Ga3Mg2Pt2 (C2/m) | r2SCAN meta-GGA | Fermi-level DOS projected onto Pt 5d orbitals (per eV per Pt atom): 0.14 | Fermi-level DOS projected onto Ga 4s orbitals (per eV per Ga atom): 0.045 | Fermi-level DOS projected onto Ga 4p orbitals (per eV per Ga atom): 0.29
Bi2Mo3O12 (P21/c), O vacancy, site 4e at 0.3 0.03 0.91, in the growth that favours it most | r2SCAN with HSE06 band edges (remark: further charges may be stable) | defect formation energy with EF halfway between the VBM and CBM: 0.42 eV
InSe(0001) (P63/mmc)/fluorite CaF2(111) heterojunction | r2SCAN+rVV10 with HSE06 band edges | barrier height for holes going from the film to the substrate: 4.00 eV | barrier height for electrons going from the substrate to the film: -4.37 eV
BLi3N2 (I41/amd) | r2SCAN shifted to the HSE06 gap | no(589 nm): 2.00 | c-axis refractive index at 589 nm: 1.88
ZnMn2F6 (Pnnm) | HSE06 hybrid DFT | magnitude of the largest Mn magnetic moment within atomic spheres: 4.25 Bohr magnetons
LuO6Y3 (C2), point defect Mg_Y, 4c site (0.0, 0.28, 0.25) | r2SCAN with HSE06 band edges | zero-phonon line energy E_ZPL for capture of an electron by the defect with charge 0: 4.54 eV | Franck–Condon relaxation energy on electron trapping by the 0 charge state: 1.04 eV | mean energy of the phonons coupled to electron capture by a center of charge 0: 49 meV | lower bound to the Huang-Rhys S factor for electron capture at a centre in charge state 0: 21.3 | classical barrier for nonradiative electron capture in the 0 charge state: 2.94 eV | vertical emission energy for radiative electron capture by the 0 state: 3.50 eV
Ca3Al2Si3O12 (Ia-3d) | rVV10 | heat of formation: -3.21 eV per atom [expt.: formation enthalpy -6646 kJ/mol, or -3.4442 eV/atom (298 K)]
rocksalt EuSe (Fm-3m) | revPBE+D3 | computed bandgap: 0.00 eV [expt.: band gap 1.8 eV (NaCl structure, 4f7 to 4f6(5d6s) gap)]
orthorhombic LaO3Sc (Pnma), point defect N_O, 8d site (0.2, 0.55, 0.7) | r2SCAN with HSE06 band edges | (3+/2+) level relative to the valence band maximum: 1.00 eV | (3+/2+) level's depth below the conduction band minimum: 4.85 eV | (0/-) level relative to the valence band maximum: 2.11 eV | (0/-) level's depth below the conduction band minimum: 3.73 eV
AlTa3 (Cmcm) | r2SCAN+rVV10 | heat of formation: -0.18 eV per atom [expt.: AlTa3 (phase not stated): formation enthalpy -37.2 kJ/mol (298 K, Knudsen effusion mass spectrometry)]
C (Fd-3m), Be on C's site next to interstitial C | HSE06 hybrid DFT (remark: Be_C–C_i(0) has rearranged away from the named sites) | (0/2-) level relative to the valence band maximum: 4.35 eV | (0/2-) level's depth below the conduction band minimum: 0.95 eV
CuO21P6Ta2 (P21/c) | r2SCAN+U | μ_0M_s: 0.030 T